AlBr₃Cl₄Te (P2₁3, cubic) was studied in r2SCAN+D4, where its pure quadrupole resonance frequency of Br-79 equals 239.9 MHz.